First-principles data

[DFT-r2SCAN] intermetallic Ca₂Zn₃Ga₅ [P4̄m2, no. 115]: field gradient Vzz (Ca) = 1.24 ×10²¹ V/m², field gradient's asymmetry (Ca) = 0.46, quadrupole coupling size (Ca) = 1.23 MHz, highest NQR line (Ca) = 0.257 MHz
[r²SCAN+rVV10] strontium bismuth oxide (SrBi₅O₉) [P1, no. 1]: bulk modulus = 56 GPa
[DFT-r2SCAN] Ba2Pd2In [C2/c]: interband ε2 (0.5 eV) = 54, interband ε2 (0.75 eV) = 46, interband ε2 (1 eV) = 34, interband ε2 (1.25 eV) = 23, interband ε2 (1.5 eV) = 20, interband ε2 (2 eV) = 13
[DFT-r2SCAN] zirconium manganese germanide (Zr₄Mn₇Ge₆) [Im3̄m, no. 229]: plasma frequency = 2.29 eV, rms Fermi velocity = 2.41 ×10⁵ m/s, resistivity times mean free path = 24.6 ×10⁻¹⁶ Ω m², spin polarisation of current = 22 %